r²SCAN gives NbWIr6 (space group P4/mmm, No. 123) a Nb 4d orbital occupancy per atom of 4.1, a centre of gravity of the occupied Nb 4d states with respect to the Fermi energy of -4.06 eV, a W 5d orbital occupancy per atom of 4.8, a centre of gravity of the occupied W 5d states with respect to the Fermi energy of -4.31 eV, an Ir 5d orbital occupancy per atom of 7.9 and a centre of gravity of the occupied Ir 5d states with respect to the Fermi energy of -3.99 eV. r²SCAN predicts that Sc2RuSi2 (space group P4/mbm, No. 127) has a Sc 3d orbital occupancy per atom of 1.9, a centre of gravity of the occupied Sc 3d states with respect to the Fermi energy of -2.13 eV, a Ru 4d orbital occupancy per atom of 7.5, a centre of gravity of the occupied Ru 4d states with respect to the Fermi energy of -2.17 eV, a Si 3p orbital occupancy per atom of 3.1 and a centre of gravity of the occupied Si 3p states with respect to the Fermi energy of -3.15 eV. r²SCAN predicts that Sr2YPaN4 (space group P2/m, No. 10) has an Y 4d orbital occupancy per atom of 1.5, a centre of gravity of the occupied Y 4d states with respect to the top of the valence band of -1.82 eV, a Pa 6d orbital occupancy per atom of 2.0, a centre of gravity of the occupied Pa 6d states with respect to the top of the valence band of -2.32 eV, a Pa 5f orbital occupancy per atom of 1.6 and a centre of gravity of the occupied Pa 5f states with respect to the top of the valence band of -1.24 eV. r²SCAN gives ScNiIr2B (space group P4/mmm, No. 123) a Sc 3d orbital occupancy per atom of 1.7, a centre of gravity of the occupied Sc 3d states with respect to the Fermi energy of -3.13 eV, a Ni 3d orbital occupancy per atom of 8.8, a centre of gravity of the occupied Ni 3d states with respect to the Fermi energy of -2.13 eV, an Ir 5d orbital occupancy per atom of 8.0 and a centre of gravity of the occupied Ir 5d states with respect to the Fermi energy of -3.48 eV. r²SCAN predicts that LaFeSn (space group P4/nmm, No. 129) has a Sn 5s orbital occupancy per atom of 1.4, a centre of gravity of the occupied Sn 5s states with respect to the Fermi energy of -7.70 eV, a Sn 5p orbital occupancy per atom of 3.2 and a centre of gravity of the occupied Sn 5p states with respect to the Fermi energy of -2.35 eV. r²SCAN gives TaCrNi14 (space group P4/mmm) a Ta 5d orbital occupancy per atom of 4.2, a centre of gravity of the occupied Ta 5d states with respect to the Fermi energy of -3.71 eV, a Cr 3d orbital occupancy per atom of 5.1, a centre of gravity of the occupied Cr 3d states with respect to the Fermi energy of -2.40 eV, a Ni 3d orbital occupancy per atom of 8.8 and a centre of gravity of the occupied Ni 3d states with respect to the Fermi energy of -2.24 eV. r²SCAN predicts that Pt3CuB (space group C2/m, No. 12) has a Pt 5d orbital occupancy per atom of 8.9, a centre of gravity of the occupied Pt 5d states with respect to the Fermi energy of -3.74 eV, a Cu 3d orbital occupancy per atom of 9.8, a centre of gravity of the occupied Cu 3d states with respect to the Fermi energy of -1.93 eV, a B 2p orbital occupancy per atom of 2.5 and a centre of gravity of the occupied B 2p states with respect to the Fermi energy of -5.60 eV. r²SCAN gives BaAg2SnF8 (space group P2/m, No. 10) an Ag 4d orbital occupancy per atom of 9.9, a centre of gravity of the occupied Ag 4d states with respect to the top of the valence band of -1.02 eV, a Ba 5p orbital occupancy per atom of 5.9, a centre of gravity of the occupied Ba 5p states with respect to the top of the valence band of -10.90 eV, a Sn 5s orbital occupancy per atom of 0.5 and a centre of gravity of the occupied Sn 5s states with respect to the top of the valence band of -8.23 eV. r²SCAN gives FeAsSe (space group Pmn2_1, No. 31) a Fe 3d orbital occupancy per atom of 6.9, a centre of gravity of the occupied Fe 3d states with respect to the Fermi energy of -2.27 eV, an As 4s orbital occupancy per atom of 1.7, a centre of gravity of the occupied As 4s states with respect to the Fermi energy of -11.38 eV, an As 4p orbital occupancy per atom of 3.4 and a centre of gravity of the occupied As 4p states with respect to the Fermi energy of -3.94 eV. r²SCAN+rVV10 gives In2U3Se6 (space group C2/m) a Se 4p orbital occupancy per atom of 4.4 and a centre of gravity of the occupied Se 4p states with respect to the Fermi energy of -3.29 eV. r²SCAN predicts that CuGaAl4 (space group C2/m, No. 12) has an Al 3p orbital occupancy per atom of 2.1 and a centre of gravity of the occupied Al 3p states with respect to the Fermi energy of -4.66 eV. r²SCAN predicts that AcIrZn (space group P6_3/mmc, No. 194) has a Zn 3d orbital occupancy per atom of 9.9 and a centre of gravity of the occupied Zn 3d states with respect to the Fermi energy of -7.46 eV. r²SCAN+U+rVV10 predicts that MnHfF6 (space group C2/m) has a Mn 3d orbital occupancy per atom of 5.1, a centre of gravity of the occupied Mn 3d states with respect to the top of the valence band of -1.70 eV, a Hf 5d orbital occupancy per atom of 1.4, a centre of gravity of the occupied Hf 5d states with respect to the top of the valence band of -5.27 eV, a F 2p orbital occupancy per atom of 5.6 and a centre of gravity of the occupied F 2p states with respect to the top of the valence band of -4.24 eV. r²SCAN predicts that KTlO2 (space group R-3m, No. 166) has a K 3p orbital occupancy per atom of 5.9, a centre of gravity of the occupied K 3p states with respect to the top of the valence band of -12.18 eV, a Tl 6s orbital occupancy per atom of 0.8, a centre of gravity of the occupied Tl 6s states with respect to the top of the valence band of -4.74 eV, a Tl 6p orbital occupancy per atom of 0.7 and a centre of gravity of the occupied Tl 6p states with respect to the top of the valence band of -2.21 eV. r²SCAN gives SrMgAlSn2 (space group I-4m2, No. 119) an Al 3p orbital occupancy per atom of 2.4, a centre of gravity of the occupied Al 3p states with respect to the Fermi energy of -3.60 eV, a Sn 5s orbital occupancy per atom of 1.6, a centre of gravity of the occupied Sn 5s states with respect to the Fermi energy of -7.41 eV, a Sn 5p orbital occupancy per atom of 3.5 and a centre of gravity of the occupied Sn 5p states with respect to the Fermi energy of -2.60 eV. r²SCAN predicts that Bi6Ti3RuO18 (space group P1, No. 1) has a Ru 4d orbital occupancy per atom of 5.4, a centre of gravity of the occupied Ru 4d states with respect to the Fermi energy of -4.80 eV, an O 2p orbital occupancy per atom of 4.9 and a centre of gravity of the occupied O 2p states with respect to the Fermi energy of -3.04 eV.